DFT results

crystal, space group, functional, colour CIELAB (L*), colour CIELAB (a*), colour CIELAB (b*), colour CIELAB (C*)
Mg3Zr12Ti, P4/mmm, r²SCAN, 80, 1, 2, 2